First-principles data

DFT (r2SCAN) predicts that the barium platinum oxide Ba8PtO2 (space group C2/m, No. 12) has a volume of the unit cell (Z = 2) of 1113 Å³ and a volume per atom of 50.61 Å³. DFT (r2SCAN) predicts that Ir3Ge4 (space group R-3m) has a volume of the unit cell (hexagonal axes) of 350.5 Å³ and a number of atoms in the cell of 21. DFT (r2SCAN) predicts that ZrIr intermetallic (space group Pmma, No. 51) has a volume of the unit cell (4 atoms) of 71.42 Å³. DFT (PBEsol) gives Lu5Se4S (space group I4/mmm, No. 139) a volume of the unit cell of 418.3 Å³, a number of atoms in the cell of 20 and a volume per atom of 20.91 Å³. r2SCAN+U predicts that the copper manganese indium oxide CuMn2InO4 (space group P-3m1, No. 164) has a volume of the unit cell (8 atoms) of 108.2 Å³. DFT (r2SCAN) predicts that Ni4GeSi3 (space group P21/m, No. 11) has a volume of the unit cell (16 atoms) of 196.0 Å³ and a volume per atom of 12.25 Å³. r2SCAN+rVV10 predicts that ZrCl (space group P-3m1) has a volume of the unit cell of 88.48 Å³ and a number of atoms in the cell of 4. SevenNet-l3i5 (machine-learned potential) predicts that Sr6SSe3Te2 (space group C2/m, No. 12) has a volume of the unit cell (24 atoms) of 790.3 Å³ and a volume per atom of 32.93 Å³. DFT-LDA predicts that orthorhombic SrCuO2 has a volume of the unit cell of 217.9 Å³, a number of formula units Z of 4 and a volume per atom of 13.62 Å³. hybrid DFT (HSE06) gives the magnesium niobium antimonide MgNbSb (space group P4/nmm, No. 129) a volume of the unit cell (6 atoms) of 127.8 Å³ and a volume per atom of 21.29 Å³. DFT (r2SCAN) predicts that CaSc2Co9 intermetallic (space group R-3m, No. 166) has a volume of the unit cell (hexagonal axes) of 494.6 Å³ and a number of atoms in the cell of 36. MS-B86bl gives HfAgGa (space group Amm2) a volume of the unit cell (6 atoms) of 106.4 Å³ and a volume per atom of 17.73 Å³. WC predicts that the lanthanum oxide LaO2 (space group C2/m, No. 12) has a volume of the unit cell of 182.2 Å³, a number of formula units Z of 4 and a volume per atom of 15.18 Å³. optB86b-vdW gives ZrTiS6 (space group Pm) a volume of the unit cell of 156.9 Å³ and a number of formula units Z of 1. GFN1-xTB (tight binding) predicts that TiMoS4 (space group Cm) (remark: doubtful: it relaxed to a cell whose proportions differ from the given one's by over 8%) has a volume of the unit cell of 208.9 Å³ and a number of formula units Z of 2. DFT (r2SCAN) predicts that the ruthenium arsenide Ru7As (space group P-6m2, No. 187) has a volume of the unit cell (8 atoms) of 109.3 Å³ and a volume per atom of 13.66 Å³.